Calculated properties

## SnAg2BeS4 (space group No. 121), (100) slab, 5.2 Å film
r2SCAN results
CBM depth below vacuum: 4.65 eV

## CdHgTe2 (space group No. 8)
HSE06 with spin–orbit coupling results
undoped thermopower at 300 K with ∇T along the direction of best electrical conduction: -687 uV/K
undoped thermopower at 600 K with ∇T along the direction of best electrical conduction: -338 uV/K
undoped thermopower at 900 K with ∇T along the direction of best electrical conduction: -226 uV/K
thermoelectric power of the undoped crystal along its second-best conducting axis at 300 K: -606 uV/K
thermoelectric power of the undoped crystal along its second-best conducting axis at 600 K: -310 uV/K
thermoelectric power of the undoped crystal along its second-best conducting axis at 900 K: -208 uV/K

## VTl2Br4Cl2 (space group No. 12)
r2SCAN+U+rVV10 results
T_N: 3.9 K
mean-field estimate of the ordering temperature: 11 K
asymptotic Curie temperature: 7.2 K

## Al5Y3S12 (space group No. 230)
r2SCAN results
EFG tensor eigenvalue V_zz for Y: -2.71 ×10²¹ V/m²
η_Q(Y): 0.46
EFG tensor eigenvalue V_zz for S: 4.78 ×10²¹ V/m²
η_Q(S): 0.62
size of the S NMR quadrupolar coupling C_Q: 8.02 MHz
position of the highest-frequency peak in the sulfur NQR spectrum: 4.26 MHz